Computed values

## PdFe<sub>2</sub>Ta (space group #123)
r2SCAN results
states at the Fermi level: 0.46 per eV per atom

## GaRhNiV (space group #119)
r2SCAN results
states at the Fermi level: 0.36 per eV per atom

## GaZn<sub>5</sub>Ni<sub>4</sub> (space group #12)
r2SCAN results
states at the Fermi level: 0.41 per eV per atom

## Zn<sub>4</sub>NbHf (space group #216)
r2SCAN results
states at the Fermi level: 0.51 per eV per atom

## ordered YGe<sub>0.5</sub>Si<sub>0.5</sub> (space group #26)
r2SCAN results
states at the Fermi level: 0.43 per eV per atom

## heazlewoodite (trinickel disulfide)
r2SCAN results
states at the Fermi level: 0.40 per eV per atom

## Ag<sub>2</sub>YTe<sub>3</sub> (space group #12)
r2SCAN+rVV10 results
states at the Fermi level: 0.44 per eV per atom

## AuPtPdZr (space group #119)
r2SCAN results
states at the Fermi level: 0.32 per eV per atom

## In<sub>3</sub>PdNi<sub>2</sub>Y<sub>3</sub> (space group #189)
r2SCAN results
states at the Fermi level: 0.80 per eV per atom

## SmIr2Si2 (space group I4/mmm, No. 139)
r2SCAN results
states at the Fermi level: 0.38 per eV per atom

## Pt2ZrGa (space group Cmcm)
r2SCAN results
states at the Fermi level: 0.26 per eV per atom

## AlPdTi<sub>2</sub> (space group #65)
r2SCAN results
states at the Fermi level: 0.63 per eV per atom

## Ba2Mn2S5 (space group P4/mmm)
r2SCAN results
states at the Fermi level: 0.31 per eV per atom

## Ru<sub>2</sub>NiTa<sub>3</sub> (space group #65)
r2SCAN results
states at the Fermi level: 0.54 per eV per atom

## Au<sub>2</sub>RhTi (space group #129)
r2SCAN results
states at the Fermi level: 0.62 per eV per atom

## Ga<sub>2</sub>Ni<sub>5</sub>Ca (space group #71)
r2SCAN results
states at the Fermi level: 0.41 per eV per atom

## La2ZnGe6 (space group Cmce)
r2SCAN results
states at the Fermi level: 0.33 per eV per atom

## MnFeCoSi (space group F-43m)
r2SCAN results
states at the Fermi level: 0.30 per eV per atom

## perovskite-type Rh<sub>3</sub>YB
r2SCAN results
states at the Fermi level: 0.60 per eV per atom

## Hf<sub>6</sub>CP<sub>2</sub> (space group #14)
r2SCAN results
states at the Fermi level: 0.50 per eV per atom

## LaMnO<sub>3</sub> (lanthanum manganite) (space group #15)
r2SCAN+U results
states at the Fermi level: 0.052 per eV per atom

## Ce<sub>2</sub>Rb<sub>5</sub>F<sub>12</sub> (space group #12)
r2SCAN+U results
states at the Fermi level: 0.57 per eV per atom

## godlevskite (Ni<sub>9</sub>S<sub>8</sub>)
r2SCAN results
states at the Fermi level: 0.60 per eV per atom

## TiRhCa<sub>2</sub>O<sub>6</sub> (space group #14)
r2SCAN results
states at the Fermi level: 0.40 per eV per atom

## VScB<sub>4</sub> (space group #191)
r2SCAN results
states at the Fermi level: 0.21 per eV per atom

## Ga<sub>9</sub>Pt<sub>2</sub>Er<sub>3</sub> (space group #71)
r2SCAN results
states at the Fermi level: 0.27 per eV per atom

## Sr2La3Si7 (space group P-62m)
r2SCAN results
states at the Fermi level: 0.37 per eV per atom

## Pt<sub>4</sub>CaSr<sub>2</sub>Sb<sub>3</sub> (space group #115)
r2SCAN results
states at the Fermi level: 0.45 per eV per atom

## Zr<sub>4</sub>MgSe<sub>8</sub> (space group #12)
r2SCAN results
states at the Fermi level: 0.38 per eV per atom

## CoS<sub>2</sub> (cobalt disulfide) (space group #205)
r2SCAN results
states at the Fermi level: 0.32 per eV per atom

## Cu<sub>3</sub>Pd<sub>6</sub>Ni<sub>2</sub> (space group #2)
r2SCAN results
states at the Fermi level: 0.58 per eV per atom

## Sc2Mg3Ga3 (space group Pm)
r2SCAN results
states at the Fermi level: 0.42 per eV per atom